{"compound": "W2Ag intermetallic", "space_group": "Fmmm, orthorhombic", "method": "MACE-MPA-0 (machine-learned potential)", "cell volume [Å³]": 197.1, "number of formula units Z": 4}
{"compound": "BaLu2O4", "space_group": "Cmcm", "method": "PET-MAD-S 1.6 (machine-learned potential)", "volume of the conventional unit cell (Z = 4) [Å³]": 418.5, "volume per atom [Å³]": 14.95}
{"compound": "ZrSc2Pt3Hg3 intermetallic", "space_group": "Amm2, orthorhombic", "method": "PET-OMAD-S (machine-learned potential)", "unit cell volume [Å³]": 335.3, "number of formula units Z": 2}
{"compound": "rutile ZnF2", "space_group": "P42/mnm", "method": "DFT (PBEsol)", "conventional cell volume [Å³]": 69.51, "number of formula units Z": 2}
{"compound": "palladium platinum germanide (PdPtGe)", "space_group": "F-43m, cubic", "method": "r2SCAN meta-GGA", "cell volume [Å³]": 197.5, "number of formula units Z": 4}
{"compound": "lithium silver tantalum oxide (LiAgTa2O6)", "space_group": "R3, rhombohedral", "method": "SevenNet-l3i5 (machine-learned potential)", "conventional cell volume (hexagonal axes, Z = 3) [Å³]": 356.7}
{"compound": "MgRhGa intermetallic", "space_group": "P-62m, hexagonal", "method": "BLYP", "volume of the conventional unit cell [Å³]": 156.4, "number of atoms in the cell": 9}
{"compound": "TaNF2", "space_group": "Pnma, orthorhombic", "method": "r2SCAN+rVV10", "volume of the unit cell (Z = 4) [Å³]": 204.8, "volume per atom [Å³]": 12.80}
{"compound": "ordered Ni3Ge0.5Si0.5", "space_group": "P4/mmm, tetragonal", "method": "r2SCAN+rVV10", "volume of the unit cell (8 atoms) [Å³]": 84.80}
{"compound": "Zr2TiMg3", "space_group": "P4/mmm", "method": "HSE06 hybrid DFT", "conventional cell volume (6 atoms) [Å³]": 124.1}
{"compound": "MgCd3S3Se", "space_group": "Fmmm", "method": "DFT (PBEsol)", "unit cell volume [Å³]": 1274, "number of atoms in the cell": 64}
{"compound": "SiSSe", "space_group": "C2/m", "method": "PET-OMat-S+D3(BJ) (machine-learned potential)", "unit-cell volume (Z = 4) [Å³]": 306.4}